First-principles data

[PBEsol] matlockite-type BaFCl (space group P4/nmm), at 3 GPa: frequency of the lowest Γ-point optical mode (negative values denote imaginary frequencies) = 82.78 cm⁻¹, direction-averaged CLTE at 300 K = 15.96 10⁻⁶/K, linear thermal expansion coefficient perpendicular to the c axis at 300 K = 19.07 10⁻⁶/K, linear expansion coefficient α∥c at 300 K = 9.741 10⁻⁶/K, overall Grueneisen parameter (T = 300 K) = 1.654, heat capacity at constant pressure (300 K) = 71.85 J/(mol K)
[PET-OMAD-S (machine-learned potential)] ScAlN2 (space group P4/mmm): frequency of the lowest Γ-point optical mode (negative values denote imaginary frequencies) = 191.3 cm⁻¹, direction-averaged CLTE at 300 K = 13.78 10⁻⁶/K, linear thermal expansion coefficient perpendicular to the c axis at 300 K = 12.11 10⁻⁶/K, linear expansion coefficient α∥c at 300 K = 17.10 10⁻⁶/K, overall Grueneisen parameter (T = 300 K) = 2.744, heat capacity at constant pressure (300 K) = 76.76 J/(mol K)
[PET-OMAD-S (machine-learned potential)] PtCuAl2 (space group P-6m2): frequency of the lowest Γ-point optical mode (negative values denote imaginary frequencies) = 87.09 cm⁻¹, direction-averaged CLTE at 300 K = 13.59 10⁻⁶/K, linear thermal expansion coefficient perpendicular to the c axis at 300 K = 12.17 10⁻⁶/K, linear expansion coefficient α∥c at 300 K = 16.43 10⁻⁶/K, overall Grueneisen parameter (T = 300 K) = 1.856, heat capacity at constant pressure (300 K) = 94.36 J/(mol K)
[PET-OMAD-S (machine-learned potential)] FeSi-type PtAl: frequency of the lowest Γ-point optical mode (negative values denote imaginary frequencies) = 89.63 cm⁻¹, direction-averaged CLTE at 300 K = 10.45 10⁻⁶/K, overall Grueneisen parameter (T = 300 K) = 2.186, heat capacity at constant pressure (300 K) = 46.54 J/(mol K), entropy S at T = 298.15 K = 62.94 J/(mol K)